First-principles data

| compound | symmetry | theory | remark | total energy with respect to the P1 configuration with 67% unlike-atom pairs [meV per atom] |
|---|---|---|---|---|
| monoclinic Cu2BeSiTeSe3 | Cm, No. 8 | PBEsol+D3 | doubtful: it includes the strain energy of another functional's geometry | 28.84 |